DFT results

monoclinic Zr4S7Se in Cm
functional: LDA
volume of the unit cell (24 atoms): 511.6 Å³